DFT results

Q: What does LDA give for NaK2TlBr4 [Cmmm, orthorhombic]?
A: The volume is 31.0 Å³/atom.

Task: estimate the PET-OMat-S (machine-learned potential) result for SrCa3Sb8 [Cm].
Answer: volume 30.0 Å³/atom